Computed values

Cs(NH3)OH (001) (#14), top layer H (out of CsH2), then H, N, a half-occupied layer of H, N, H, Cs, a half-occupied layer of H, H, CsH (out of CsH2) and H, from the bulk band edges by HSE06 -> E_vac − E_CBM -0.70 eV
CsOH·3H2O (001) (#14), top layer H, then H, from the bulk band edges by r2SCAN+rVV10 -> E_vac − E_CBM 0.30 eV